Computed values

Task: estimate the DFT (r2SCAN) result for the Sr-Pt-Al compound Sr2Pt2Al (space group Fdd2).
Answer: real relative permittivity (n² − k²) at 633 nm -5.9 and optical dielectric constant (imaginary part, 633 nm) 13

Task: estimate the DFT (r2SCAN) result for the Ti-Ta-Ru compound Ti5TaRu6 (space group Immm).
Answer: real relative permittivity (n² − k²) at 633 nm 26 and optical dielectric constant (imaginary part, 633 nm) 32

Q: What does MACE-MPA-0+D3(BJ) (machine-learned potential) give for YHOSe (space group P2_1/m) (ε_biax = -1.5% in the (001) plane)?
A: The softest optical mode frequency at q = 0 (negative if unstable) is 80.65 cm⁻¹.

Q: What does r2SCAN with HSE06 band edges give for Ar_i in monoclinic hafnium oxide (space group P2_1/c) (in the growth environment that most promotes this defect)?
A: The defect formation energy at mid-gap is 6.76 eV.

Task: estimate the r2SCAN+U+rVV10 result for cesium thallium titanium bromide (CsTl2TiBr6) (space group C2/m).
Answer: ΔE_hull 64 meV atom⁻¹, mass per unit volume 4.92 g/cm^3 and energy of formation including the spin-orbit interaction -1.303 eV per atom

Task: estimate the r2SCAN+U+rVV10 result for rhombohedral chromium triiodide.
Answer: magnetization M 0.8 μB per atom
In the lab, CrI3 (R-3) shows a saturation moment per atom of 0.775 μB (BiI3 type).

Task: estimate the r2SCAN and r2SCAN+rVV10 result for barium strontium sulfide (Ba2SrS3) (space group P-3m1).
Answer: electronic dielectric constant 4.40, ionic permittivity 7.45, refraction index 2.10, birefringence 0.004, reflectance R (hν < E_g) 0.126 and electronic part of the polarisability (α_el) 23.4 Å³ per formula unit

Q: What does DFT (r2SCAN) give for U2Cu2As3O (space group P4/nmm)?
A: The number of electrons in occupied 4s states per As atom is 1.5, the centre of gravity of the occupied As 4s states with respect to the Fermi energy is -11.23 eV, the number of electrons in occupied 4p states per As atom is 3.6, the centre of gravity of the occupied As 4p states with respect to the Fermi energy is -3.35 eV, the number of electrons in occupied 2p states per O atom is 4.6 and the centre of gravity of the occupied O 2p states with respect to the Fermi energy is -5.72 eV.

Q: What does DFT (r2SCAN) give for ZrGe (space group Pnma)?
A: The N(E) within ~0.2 eV of E_F is 0.227 states/eV per atom.

Task: estimate the DFT (r2SCAN) result for the La-Ni-Ga compound LaNi2Ga2 (space group I4/mmm).
Answer: CIE L* 79, a* value 6, CIELAB b* 7 and chroma (C*_ab) 9

Q: What does r2SCAN with HSE06 band edges give for N on O's site in SbO(AsO4) (space group P212121) (site 4a at 0.19 0.02 0.81) (remark: further charges may be stable)?
A: The zero-phonon line (ZPL) for hole capture at q = -1 is 2.71 eV, the E_rel (h⁺ capture at q = -1) is 1.10 eV, the mean energy of the phonons coupled to hole capture by a centre of charge -1 is 68 meV, the lower bound to the Huang-Rhys S factor for hole capture at a centre in charge state -1 is 16.3, the classical hole capture barrier (q = -1) is 0.58 eV and the emission peak energy for radiative hole capture in charge state -1 is 1.61 eV.

Q: What does r2SCAN+rVV10 give for a random solid solution of (Sb0.9585Cr0.0415)2S3 (space group Pnma)?
A: The atomic volume is 24 Å^3/atom.

Task: estimate the DFT (r2SCAN) result for strontium chromium arsenide (SrCr2As2) (space group I4/mmm).
Answer: Sr RMS displacement per axis at 298 K 0.105 Å, Cr RMS displacement per axis at 298 K 0.097 Å and As RMS displacement per axis at 298 K 0.096 Å

Task: estimate the r2SCAN + SOC result for holes in YBiO4 (space group C2/c) (remark: The undoped crystal's own electrons and holes change the coefficient by 10 μV/K or more up to 10¹⁸ per cm³ at 900 K, and the second set's often at heavier doping and lower temperature too. Those values hang on the gap, and on giving electrons and holes the same relaxation time. r2SCAN usually makes a gap too narrow. HSE06 gives these bands a gap of 2.27 eV).
Answer: max. power factor/τ (T = 300 K) 10 ×10¹⁰ W/(m K² s), max. power factor/τ (T = 600 K) 23 ×10¹⁰ W/(m K² s) and max. power factor/τ (T = 900 K) 28 ×10¹⁰ W/(m K² s)

Q: What does DFT (r2SCAN) give for a (001)-oriented PdK2S8O26 surface (space group P-1) (terminated by O over O and K)?
A: The surface energy γ is 0.1 J m-2.

Q: What does r2SCAN with HSE06 band edges give for C_N in Ga2ZnGeN4 (space group I-42m)?
A: The number of unpaired electrons per defect of charge +1 is 0.00, the number of unpaired electrons per defect of charge 0 is 1 and the number of unpaired electrons per defect of charge -1 is 0.00.

Q: What does DFT (r2SCAN) give for the Tm-Re compound TmRe2 (space group P6_3/mmc)?
A: The CIE L* is 83, the a* value is 2, the CIELAB b* is 6 and the chroma (C*_ab) is 6.

Task: estimate the hybrid DFT (HSE06) result for PtTeCl2 (space group P-1).
Answer: calculated band gap 1.8 eV

Q: What does DFT (r2SCAN) give for Na3LiRuO5 (space group P-1)?
A: The T_N is 72 K, the T_ord (mean field) is 148 K, the Θ_CW is -12 K, the bandwidth of spin-wave excitations is 53 meV, the spin-wave velocity along the fastest direction is 15 km/s and the lowest spin-wave speed c_min is 4.3 km/s.

Q: What does hybrid DFT (HSE06) give for Cu2InAlO4 (space group P2/m)?
A: The calculated E_g (direct) is 2.660 eV.

Task: estimate the DFT-PBEsol result for Hf_Zr (8-fold site) in Zr-Mn-Rh compound Zr4MnRh3 (space group P4/mmm) (substitution level 1/16).
Answer: energy of substitution -0.2 eV

Task: estimate the TM result for the Ti-Zn-Ga compound Ti2ZnGa (space group P4/mmm) (under biaxial strain of +3.6% in the (001) plane, other dimensions fixed).
Answer: N(E) within ~0.2 eV of E_F 0.921 states/eV per atom, strain energy E_s 27.19 meV atom⁻¹ and average in-plane stress (σ_xx + σ_yy)/2 (tensile > 0) 8.402 GPa

Q: What does optB88-vdW give for the Ba-Pd compound BaPd2 (space group P6/mmm)?
A: The N(E) within ~0.2 eV of E_F is 0.250 states/eV per atom and the average Fermi velocity is 3.929 10⁵ m/s.

Task: estimate the PBE0 result for the P_Si–P_Si complex in zircon-type hafnium silicate.
Answer: binding energy of the complex (> 0 is attractive) for (P_Si-P_Si)^•• from P_Si^• + P_Si^• -0.26 eV, binding energy of the complex (> 0 is attractive) for (P_Si-P_Si)^× from P_Si′ + P_Si^• 0.27 eV and binding energy of the complex (> 0 is attractive) for (P_Si-P_Si)′′ from P_Si′ + P_Si′ -0.34 eV